orthorhombic Sr2GaSi (space group Amm2, #38)
functional: r²SCAN
reflectance (λ = 450 nm): 43 %
reflectance (λ = 550 nm): 40 %
reflectance (λ = 633 nm): 46 %
reflectance (λ = 650 nm): 46 %

orthorhombic RuGa2 (space group Fddd, #70)
functional: HSE06 + spin-orbit coupling
thermoelectric power of the undoped crystal at 600 K: 372 uV/K
thermoelectric power of the undoped crystal at 900 K: 251 uV/K

C10H8Br2CdCl2N2 (space group P21/c)
functional: r²SCAN+rVV10
average volume per atom: 13 Å^3/atom

orthorhombic ZrO2 (zirconium(IV) oxide) (space group Pca21, #29), Cl substitutional on O, 4a site at x = 0.13, y = 0.43, z = 0.36, growth conditions giving the lowest defect formation energy
functional: r²SCAN with HSE06 band edges
remark: further charges may be stable
midgap formation energy: 0.90 eV

SrCrOsO6 (space group P312)
functional: r²SCAN
average volume per atom: 13 Å^3/atom

tetragonal Ba2InGa4Al3(0 0 1) surface (space group P-4m2, #115), top layer Al, then 2 Ga
functional: r²SCAN
electron work function: 3.9 eV

orthorhombic Ca3Al2Si2 (space group Immm, #71), conduction electrons
functional: r²SCAN + spin-orbit coupling
remark: The undoped crystal's own electrons and holes change the coefficient by 10 μV/K or more up to 10²¹ per cm³ at 300 K, up to 10²¹ at 600 K and up to 10²¹ at 900 K, and the second set's often at heavier doping and lower temperature too. Those values, of which some even have their sign reversed, hang on the overlap, and on giving electrons and holes the same relaxation time. r2SCAN can close a real gap. HSE06 gives these bands no gap
Seebeck coefficient α for a doping density of 1e+18/cm³ at 600 K: -2 uV/K
Seebeck coefficient α for a doping density of 1e+19/cm³ at 600 K: -2 uV/K
Seebeck coefficient α for a doping density of 1e+21/cm³ at 600 K: 0 uV/K

ZnAl4 (space group R-3m)
functional: r²SCAN
bulk modulus B: 92 GPa

trigonal ZrNb3Zn8 (space group P3m1, #156)
functional: r²SCAN
shear modulus: 81.7 GPa
E-modulus: 205 GPa
Poisson's ratio: 0.26
mass density: 8.13 g/cm^3
bulk modulus B: 141 GPa
elastic anisotropy index Aᵁ: 0.03

rhombohedral ordered Ga0.8Al0.2Sb (space group R3m, #160), Al-on-Ga antisite, 3a site at x = 0, y = 0, z = 0.2, growth conditions giving the lowest defect formation energy
functional: r²SCAN+rVV10 with HSE06 band edges
ΔE_f(q = 0) with the Fermi energy at the VBM: 0.03 eV

HfNbAl2 (space group P4/mmm)
functional: r²SCAN
mean Bader atomic volume of hafnium: 16.1 Å³
mean Bader atomic volume of niobium: 19.9 Å³
mean Bader atomic volume of aluminum: 17.2 Å³

monoclinic TmPaS4 (space group P2/m, #10)
functional: r²SCAN+rVV10
m_h* at 6° from [10−1]: 0.57 m_0
hole effective mass along [010]: 1.2 m_0
m_h* at 12° from [101]: 3.4 m_0